Calculated properties

crystal & space group & system & functional & lowest zone-center optical phonon frequency (negative if imaginary) [cm-1] \\
\hline
tetragonal ordered In0.25Ga0.25Al0.5P & P-42m & +2.4% uniaxial strain parallel to [001] & GFN1-xTB (tight binding) & 71.75 \\